Calculated properties

Crystal & Space group & System & Method & Remark & Result \\
\hline
Bi2SeS2 & Immm & hole carriers & r²SCAN+SOC & The undoped crystal's own electrons and holes change the coefficient by 10 μV/K or more up to 10¹⁹ per cm³ at 600 K and up to 10²⁰ at 900 K, and the second set's often at heavier doping and lower temperature too. Those values, of which some even have their sign reversed, hang on the gap, and on giving electrons and holes the same relaxation time. r2SCAN usually makes a gap too narrow. HSE06 gives these bands a gap of 0.41 eV & peak thermoelectric power factor per relaxation time at room temperature for a thermopower magnitude of 100 μV/K or more 13 ×10¹⁰ W/(m K² s) \\
amorphous H50B20N18C12 at 1.810 g/cm³ & - & - & r²SCAN+rVV10 & a learned potential made the glass; the glass is under strong stress & mean Born charge of B 1.65 e; mean Born charge of C -0.38 e; mean Born charge of H 0.04 e; mean Born charge of N -1.70 e \\
BaGa3Al4 & P4/mmm & - & r²SCAN & - & ε′(633 nm) -2.6; dielectric loss factor ε″ at 633 nm wavelength 26 \\
ZnNb2Ti & P4/mmm & - & r²SCAN & - & dip position in the reflection spectrum 460 nm; minimum reflectance of the dip 56 % \\
CaTaB4 & P6/mmm & - & r²SCAN & - & Fermi-level density of states 0.30 per eV per atom \\
normal spinel magnesium orthotitanate & - & absolute temperature 300 K & r²SCAN & - & lattice contribution to the thermal conductivity 28 W m⁻¹ K⁻¹; lattice thermal conductivity κ_pure of isotopically pure material 29 W m⁻¹ K⁻¹; lattice thermal conductivity at a grain size of 100 nm 15 W m⁻¹ K⁻¹; lattice thermal diffusivity αL 9.9 mm²/s; volumetric heat capacity at constant volume 2.86 MJ/(m³ K); specific-heat-weighted anharmonic phonon linewidth in percent of frequency 0.91 \\
BaAl2Ge2O8 & C2/c & Sb on Ge's site, site 8f at 0.08 0.37 0.52 & HSE & - & charge-state transition level (+1/0) referenced to the VBM 3.80 eV; donor ionization energy (+1/0) 2.12 eV; acceptor ionization energy (0/-1) 4.18 eV; charge-state transition level (0/-1) under the CBM 1.74 eV \\
a-Se51Ge28As21 & - & - & r²SCAN+rVV10 & a learned potential made the glass; this method failed its lab check; its conductivities tend to be low & Allen–Feldman κ at 100 K 0.147 W m⁻¹ K⁻¹; Allen–Feldman κ at 150 K 0.157 W m⁻¹ K⁻¹; Allen–Feldman κ at 200 K 0.162 W m⁻¹ K⁻¹; Allen–Feldman κ at 250 K 0.164 W m⁻¹ K⁻¹; Allen–Feldman κ at 400 K 0.167 W m⁻¹ K⁻¹; Allen–Feldman κ at 500 K 0.168 W m⁻¹ K⁻¹ \\
Zr3Ni3Sb4 & I-43d & - & r²SCAN & - & magnitude of the Ni quadrupole coupling constant 6.92 MHz; highest Ni NQR frequency 3.46 MHz; EFG Vzz (Sb) -9.89 ×10²¹ V/m²; (Vxx − Vyy)/Vzz at the Sb site 0.00; magnitude of the Sb quadrupole coupling constant 130 MHz; highest Sb NQR frequency 38.9 MHz \\
Zr3Sr2O8 & C2/m & - & r²SCAN & - & effective mass of holes in the b direction 1.8 m₀; hole effective mass at 25° from the a axis 3.2 m₀; hole effective mass at 25 degrees from the direction perpendicular to the ab plane 5.5 m₀ \\
argutite (germania) & - & Mn substituting for Ge (Mn_Ge) & r²SCAN with HSE06 band edges & - & free-to-bound emission linewidth at room temperature (hole capture in charge state -1) 0.70 eV \\
Pt4CuAl5 & P4/mmm & - & r²SCAN & - & mean atomic volume 14 Å^3/atom \\
ZnHg2Se3 & Cc & Se-site vacancy (V_Se), Wyckoff position 4a at (0.15, 0.09, 0.39), chemical potentials most favourable to the defect & r²SCAN+rVV10 with HSE06 band edges & further charges may be stable & defect formation energy of the +2 charge state for EF at the valence band edge 0.30 eV; defect formation energy of the 0 charge state for EF at the valence band edge 1.17 eV \\
Ba2ScGaO5 & Imma & - & r²SCAN & - & wavenumber of the highest-lying longitudinal polar phonon 817 1/cm \\
TaFeNi2 & P4/mmm & - & r²SCAN & - & ΔEf -0.1 eV/atom \\
GaGeTe/BiOBr van der Waals heterostructure & - & - & r²SCAN+rVV10 & - & binding energy per unit area 11.8 meV/Å²; interlayer distance d 3.69 Å; dipole-induced potential step at the interface -0.0138 eV \\
Na2Te2O5 & C2/c & - & r²SCAN & - & slope of Eg versus pressure -63.2 meV/GPa; calculated volume deformation potential of the band gap aV 2.07 eV; calculated hydrostatic deformation potential of the lowest direct gap (dE/d ln V) 2.20 eV; bulk modulus 32.8 GPa \\
Ta2Ba3S7 & Cmmm & - & HSE & - & calculated Eg (with SOC) 0.00 eV \\
Zn3Hg2S3Te2 & Cm & - & HSE & - & average distance from Hg to its 4 nearest neighbors 2.682 Å \\
BaZnMo2O8 & P-3m1 & - & HSE & - & calculated minimum vertical gap between the valence and conduction bands 5.77 eV; calculated Eg (with SOC) 5.73 eV \\
In2Sc4O9 & P-3c1 & - & r²SCAN+rVV10 & - & r2SCAN Boltzmann-transport lattice thermal conductivity κl along the best-conducting direction at room temperature 10.70 W m⁻¹ K⁻¹ \\
KLi4AlO4 & P21/c & - & r²SCAN & - & shear modulus G 42.4 GPa; tensile modulus 105 GPa; lateral contraction ratio ν 0.24; calculated density 2.40 g/cm^3; bulk modulus 65.5 GPa; universal elastic anisotropy index 0.76 \\
Li5URh6 & Cmmm & - & r²SCAN & - & ħω_p (intraband, unscreened) 4.84 eV; unscreened plasma energy (minimum over polarisation directions) 4.77 eV; energy of the lowest-lying plasmon 10.50 eV; plasmonic quality factor −ε1/ε2 at 633 nm 0.13; αs (opaque sample) 37 %; fraction of daylight transmitted by a 10-nm-thick film 20 % \\
Pt2MgGe & Cmcm & - & r²SCAN & - & dNN(Pt–Ge) 2.49 Å; dNN(Mg–Pt) 2.80 Å \\
In8P5As3 & Cm & - & HSE & - & calculated largest spacing between adjacent energy levels near the Fermi level 0.938 eV; calculated ε(lowest unoccupied) − ε(highest occupied) 0.938 eV \\
Ca6Sb2PS & P21/c & - & r²SCAN+rVV10 & - & plasma energy ħω_p 0.82 eV; root-mean-square Fermi velocity 2.06 ×10⁵ m/s; interconnect figure of merit ρλ 164 ×10⁻¹⁶ Ω m²; smallest intraband plasma frequency 0.70 eV; largest principal plasma frequency 1.00 eV; ρλ product along the best axis 120 ×10⁻¹⁶ Ω m² \\
rock-salt LiF(100) on top of tetragonal BaWO4(001) & - & - & r²SCAN+rVV10 & - & work of separation W_sep 0.464 J/m2; shortest distance across the interface 2.15 Å; interfacial dipole shift -0.148 eV \\
cubic BTO & Pm-3m & - & r²SCAN & - & highest zone-center phonon frequency of the computed cell 749.0 1/cm \\
Cr(110)–scheelite-type PbWO4(101) interface & - & - & r²SCAN+rVV10 & - & equilibrium interfacial distance d0 1.27 Å \\
TaAsO5 & P4/nmm & -1.2% [110] uniaxial strain & HSE & - & mean atomic volume 13 Å^3/atom \\
U3MgK4O12 & Im-3m & - & r²SCAN & - & energy above hull (E_hull) 16 meV atom⁻¹; E_coh per atom 5.75 eV/atom; calculated density 5.94 g/cm^3; formation energy with SOC -3.008 eV/atom \\
cubic ZnSe(100) covered by tetragonal Ga2AsP(001) [zincblende (100)], fit 2 & - & - & r²SCAN+rVV10 with HSE06 band edges & not checked against measurements & band offset VBM(Ga2AsP) − VBM(ZnSe) 0.39 eV; band offset CBM(Ga2AsP) − CBM(ZnSe) -0.19 eV \\